First-principles data

compound & symmetry & theory & result \\
\hline
Cu2NdGe2 & I4/mmm & DFT-r2SCAN & nearest neighbours (Cu–Ge) 2.44 Å; nearest neighbours (Nd–Ge) 3.18 Å \\
Al2Mg3La & Immm & DFT-r2SCAN & nearest neighbours (Al–Al) 2.53 Å; nearest neighbours (Mg–Al) 2.78 Å; nearest neighbours (La–Al) 3.30 Å \\
AlGaV & I4/mmm & DFT-r2SCAN & nearest neighbours (Ga–Al) 2.55 Å; nearest neighbours (V–Ga) 2.66 Å \\
UTlTe2Br & P21/m & r²SCAN+rVV10 & nearest neighbours (U–Br) 2.72 Å; nearest neighbours (U–Te) 3.03 Å; nearest neighbours (Tl–Te) 3.36 Å \\
In3K2RbI6 & C2/m & r²SCAN+rVV10 & nearest neighbours (In–I) 3.41 Å; nearest neighbours (K–I) 3.48 Å; nearest neighbours (Rb–I) 3.58 Å \\
YCaIO6 & P-31c & DFT-r2SCAN & nearest neighbours (I–O) 1.88 Å; nearest neighbours (Y–O) 2.27 Å; nearest neighbours (Ca–O) 2.41 Å \\
MoCuP2 & P63/mmc & DFT-r2SCAN & nearest neighbours (Cu–P) 2.42 Å; nearest neighbours (Mo–P) 2.45 Å \\
ZnScSb2 & Cm & DFT-r2SCAN & nearest neighbours (Zn–Sb) 2.76 Å; nearest neighbours (Sc–Sb) 2.96 Å \\
WZn2CaN4 & Pmn21 & DFT-r2SCAN & nearest neighbours (W–N) 1.86 Å; nearest neighbours (Zn–N) 2.03 Å; nearest neighbours (Ca–N) 2.31 Å \\
CaMg2Zn2Sn2 & R-3m & DFT-r2SCAN & nearest neighbours (Zn–Zn) 2.61 Å; nearest neighbours (Mg–Zn) 2.74 Å; nearest neighbours (Zn–Sn) 2.85 Å; nearest neighbours (Ca–Sn) 3.30 Å \\
C8H24Cl2CuN4O8 & P-1 & r²SCAN+rVV10 & nearest neighbours (N–H) 1.02 Å; nearest neighbours (H–C) 1.09 Å; nearest neighbours (O–Cl) 1.44 Å; nearest neighbours (N–C) 1.48 Å; nearest neighbours (N–Cu) 1.97 Å \\
Ba7I2Cl12 & P-6 & r²SCAN+rVV10 & nearest neighbours (Ba–Cl) 3.02 Å; nearest neighbours (Ba–I) 3.81 Å \\
Ru4Rh3Pt2 & C2/m & DFT-r2SCAN & nearest neighbours (Ru–Rh) 2.64 Å; nearest neighbours (Ru–Pt) 2.65 Å \\
TlCs4Cl6 & R-3 & r²SCAN+rVV10 & nearest neighbours (Tl–Cl) 2.63 Å; nearest neighbours (Cs–Cl) 3.36 Å \\
NaMgNpCl6 & P-31c & r²SCAN+rVV10 & nearest neighbours (Mg–Cl) 2.50 Å; nearest neighbours (Np–Cl) 2.75 Å; nearest neighbours (Na–Cl) 2.81 Å \\
MnLi2F5 & C2/c & r²SCAN+U & nearest neighbours (Mn–F) 1.86 Å; nearest neighbours (Li–F) 1.88 Å \\
LuRhO3 & Pnma & DFT-r2SCAN & nearest neighbours (Rh–O) 2.04 Å; nearest neighbours (Lu–O) 2.17 Å \\
C14H8Cl3N3O5Pb & P-1 & r²SCAN+rVV10 & nearest neighbours (Pb–O) 2.42 Å \\
HfTiS4 & P2/m & r²SCAN+rVV10 & nearest neighbours (Ti–S) 2.44 Å; nearest neighbours (Hf–S) 2.52 Å \\
W2TeSe2S & P3m1 & r²SCAN+rVV10 & nearest neighbours (W–S) 2.44 Å; nearest neighbours (W–Se) 2.53 Å; nearest neighbours (W–Te) 2.69 Å \\
Al5Ca3 & P63/mmc & DFT-r2SCAN & nearest neighbours (Al–Al) 2.71 Å; nearest neighbours (Ca–Al) 3.10 Å \\
Zn4Au2Pd & Cmmm & DFT-r2SCAN & nearest neighbours (Au–Zn) 2.63 Å; nearest neighbours (Pd–Zn) 2.65 Å \\
Pa2SCl8 & C2/m & r²SCAN+rVV10 & nearest neighbours (Pa–Cl) 2.48 Å; nearest neighbours (Pa–S) 2.58 Å \\
K2TeSe2 & Cmc21 & r²SCAN+rVV10 & nearest neighbours (Te–Se) 2.60 Å; nearest neighbours (K–Se) 3.36 Å \\